Computed values

manganese(II) selenide (P63/mmc, #194) by LDA (remark: not the ground state; doubtful) → cell volume 61.28 Å³, number of formula units Z 2
Sr2TaMoO6 (C2/m) by r²SCAN → cell volume (20 atoms) 260.4 Å³
niobium ruthenium boride NbRuB (Pmma, #51) by r2SCAN+rVV10 → cell volume (Z = 6) 217.4 Å³
Ca-La-Ag compound CaLaAg4 (Imm2, #44) by r²SCAN → cell volume 285.2 Å³, number of formula units Z 2, volume per atom 23.77 Å³
Cu2PbS2Te (Imm2, #44) by WC → cell volume 279.9 Å³, number of atoms in the cell 12
indium tin oxide InSnO2 (I4/mmm, #139) by r²SCAN → cell volume (16 atoms) 290.4 Å³, volume per atom 18.15 Å³
Al3As2Sb (P3m1, #156) by LDA → cell volume (Z = 2) 291.4 Å³
yttrium gold arsenide Y3Au4As4 (Immm, #71) by r²SCAN → cell volume (Z = 2) 476.0 Å³